Calculated properties

Compound  Symmetry  Case  Method  Remark  Result
Zr3ON3  I-43m  -  r2SCAN  -  G 93 GPa; Young's modulus E 231 GPa
Ga4InCu3La2  P-4m2  -  r2SCAN  -  atomic volume 19 Å3/atom
ScRu2Ga2  P4/mbm  (100) surface, 14.1 Å film  HSE06  -  WF 4.4 eV
Sc2ZnGeO6  R3  -  r2SCAN  -  B/G 2.17; longitudinal wave velocity 7.05 km s⁻¹; sound velocity vT (shear mode) 3.77 km s⁻¹; average speed of sound 4.21 km s⁻¹; ΘD 567 K; glass limit of κ_lat 1.7 W/(m K)
BaBiO2I  Cmcm  -  r2SCAN  -  elastic stiffness constant C44 20.8 GPa; elastic stiffness constant C55 16.7 GPa; elastic stiffness constant C66 13.4 GPa
SrB2TeO6  R-3  -  r2SCAN  -  B/G 2.63; longitudinal wave velocity 6.08 km s⁻¹; sound velocity vT (shear mode) 3.05 km s⁻¹; average speed of sound 3.43 km s⁻¹; ΘD 436 K; glass limit of κ_lat 1.2 W/(m K)
KCuPO4 (potassium copper phosphate)  Cmce  -  r²SCAN+U  -  antiferromagnetic ordering temperature 21 K; magnetic transition temperature (MFA) 107 K; Curie–Weiss temperature -100 K; magnon energy bandwidth 57 meV; max. magnon speed 29 km s⁻¹; minimum spin-wave velocity 0.88 km s⁻¹
amorphous Si48B29H23 at 2.258 g/cm³  -  -  r²SCAN+rVV10  a learned potential made the glass  pressure P 4.6 GPa
IrPtSr2O6(110)  C2/m  O-terminated, with Sr beneath, from the bulk band edges  HSE06  -  surface electron affinity 4.5 eV
Sr2CoPdO6  P-1  -  HSE06  -  computed minimum direct band gap 0.86 eV
Pd2CuNa2O6  C2/m  -  r²SCAN+U  -  mean Bader atomic volume of sodium 8.1 Å^3; mean Bader atomic volume of copper 9.2 Å^3; mean Bader atomic volume of palladium 11.2 Å^3; mean Bader atomic volume of oxygen 13.4 Å^3
PtAsS  P213  -  r2SCAN  -  average Bader charge of Pt -0.04 e; average Bader charge of As 0.52 e; average Bader charge of S -0.49 e
Rh3Zr3Hf2(010)  Immm  slab thickness = 11.7 Å  PBEsol  -  WF 4.1 eV
Fe3MoSi2  P4/mmm  uniaxial [001] strain of +0.8%  HSE06  -  computed E_gap 0.0 eV
Ni3CoLa4  Pmm2  -  r2SCAN  -  bulk modulus K 50 GPa
Pt5ZnAs  P4/mmm  -  r2SCAN  -  Pt phonon band center 110 cm^-1; Zn phonon band center 133 cm^-1; As phonon band center 187 cm^-1
PdRh2Hf  P4/mmm  -  r2SCAN  -  wavelength at the reflectance minimum 600 nm; R at the reflectance dip 41 %
Cu2La4N  I4/mmm  -  r2SCAN  -  average interband dielectric loss factor ε″ over the 800–2500 nm band 22
SrVP2O8  P-1  -  r²SCAN+U shifted to the HSE06 gap  -  energy at which direct absorption first reaches 1 per micrometre 3.28 eV; computed E_onset − Eg 0.05 eV; energy at which direct absorption first reaches 10 per micrometre 4.20 eV; direct-transition absorption coefficient α(589 nm) 0.00 per μm; ideal solar conversion efficiency of a 0.5 micron thick PV cell without phonon-assisted absorption 1.7 %
NbSn2S3Se3  R3  -  PBEsol+DMFT  -  maximum PM-phase persistent d-shell moment 0.147 Bohr magnetons; maximum short-time (τ = 0) d-shell moment 1.669 Bohr magnetons; effective mass enhancement 1.064
BiInKCs  R3m  -  PBEsol  -  Debye temperature from elastic constants 95.81 K
GaSiSb  R-3m  -  r²SCAN+rVV10  -  net magnetic moment μ 0.0 μB/atom
Sn3Ga4InBa2  P-4m2  -  r2SCAN  -  average Bader charge of Ba 1.28 e; average Bader charge of In -0.17 e; average Bader charge of Ga -0.29 e; average Bader charge of Sn -0.42 e
Tutton salt K2Cu(SO4)2·6H2O  -  -  r²SCAN+U  -  size of the Cu NMR quadrupolar coupling CQ 110 MHz; highest zero-field quadrupole resonance frequency of the Cu nuclei 62.4 MHz; Vzz(S) -0.87 ×10²¹ V/m²; electric field gradient asymmetry η at the sulfur nucleus 0.38; size of the S NMR quadrupolar coupling CQ 1.47 MHz; highest zero-field quadrupole resonance frequency of the S nuclei 0.751 MHz